compound & symmetry & system & functional & surface formation energy [J m⁻²] \\
\hline
Fe$_{11}$VY & Imm2, #44 & (101)-oriented surface & r²SCAN & 2.20 \\